Compound, Space group, Case, Theory, Remark, Result
Ta3Fe8Ga, P3m1, -, DFT (r2SCAN), -, mean Bader basin volume (Ta) 15.0 Å³; mean Bader basin volume (Fe) 12.4 Å³; mean Bader basin volume (Ga) 14.4 Å³
tetragonal AgIr2Mg2Zn5, P4/mbm, -, DFT (r2SCAN), -, resistivity times mean free path along worst axis 31.0 ×10⁻¹⁶ Ω m²
NiIr2Si2, P-3m1, on the lattice of RuIr2Si2, DFT (PBEsol), -, bulk modulus 188 GPa
hexagonal CaPt5, P6/mmm, -, DFT (r2SCAN), -, plasma energy 5.1 eV; root mean square Fermi speed 0.60 ×10⁶ m/s; coupling weighted logarithmic mean phonon energy 9.7 meV; coupling weighted root mean square phonon energy 12 meV; lambda times mean square phonon energy 53 meV²; phonon energy below which half of lambda lies 9.6 meV
cubic AuBiZr6(110) surface, Pm-3, terminated by 2 Zr over 2 Zr and 2 Zr, DFT (r2SCAN), -, work function 3.36 eV
monoclinic Cs2O12Pu3Y, C2/m, -, DFT (r2SCAN), -, electron density of states mass 3.6 m_e; effective density of conduction states at 300 K 1.7e+20 per cm³; distance to the next conduction band of its spin 0.06 eV; distance to the conduction bottom of the other spin 0.44 eV; hole mass 6.6 m_e; hole density of states mass 5.5 m_e
orthorhombic F7KSc2, Cmmm, "Sc self-interstitial, growth conditions most conducive to defect formation", r²SCAN with HSE06 band edges, further charges may be stable, formation energy with Fermi level in mid gap -5.45 eV
orthorhombic CuIr3, Pmmm, -, hybrid DFT (HSE06), -, calculated band gap 0.00 eV